DFT results

Sr2IrPt3In4 (P-4m2, No. 115) was studied in HSE, where its density of states within about 0.2 eV of the Fermi energy equals 0.376 states/eV per atom.

Au3Ag2Sn (R32, No. 155) was studied in LDA, where its density of states within about 0.2 eV of the Fermi energy equals 0.253 states/eV per atom.

Mg4AuCu2Al (C2/m, No. 12) (+1.5% shear, axes [100] and [010]) was studied in GGA-PBEsol, where its density of states within about 0.2 eV of the Fermi energy equals 0.285 states/eV per atom, its strain energy Es equals 0.425 meV/atom and its shear stress equals 0.553 GPa.

Within rev-vdW-DF2, BSe (P63/mmc) is found to have a density of states within about 0.2 eV of the Fermi energy of 0.194 states/eV per atom, a mean Fermi speed of 10.46 10⁵ m/s and an E − E(R-3m) of 1160 meV/atom.

Within r²SCAN, Ti3S2Se4 (P3m1) (+1% biaxial strain in the (0001) plane, other dimensions held) is found to have a density of states within about 0.2 eV of the Fermi energy of 0.187 states/eV per atom.

Au2Ag2SnSb (R3m, No. 160) was studied in SG4, where its density of states within about 0.2 eV of the Fermi energy equals 0.311 states/eV per atom.

V5W4 (P-3m1, No. 164) was studied in SCAN, where its density of states within about 0.2 eV of the Fermi energy equals 0.964 states/eV per atom.

Ga3AlNAs3 (P3m1, No. 156) was studied in HSE, where its density of states within about 0.2 eV of the Fermi energy equals 0.047 states/eV per atom.

Within GGA-PBEsol, Ti3Se4 (C2/m) (+2.4% shear strain between [010] and [001]) is found to have a density of states within about 0.2 eV of the Fermi energy of 0.845 states/eV per atom, an electron spin polarization in an energy window around EF of 7.07 %, a strain energy Es of 1.705 meV/atom and a shear stress of 1.214 GPa.

VRh3 (Pm-3m, No. 221) (+2.4% [001] uniaxial strain, lateral dimensions fixed) was studied in SCAN, where its density of states within about 0.2 eV of the Fermi energy equals 0.542 states/eV per atom, its mean Fermi speed equals 5.064 10⁵ m/s, its strain energy Es equals 9.595 meV/atom and its σ (uniaxial, tension positive) equals 10.33 GPa.

Hf2Zr3In (P4/mmm, No. 123) was studied in rSCAN, where its density of states within about 0.2 eV of the Fermi energy equals 1.156 states/eV per atom.

Within r²SCAN, PbTe3 (P4/mmm, No. 123) (remark: doubtful) is found to have a density of states within about 0.2 eV of the Fermi energy of 0.412 states/eV per atom and a mean Fermi speed of 10.78 10⁵ m/s.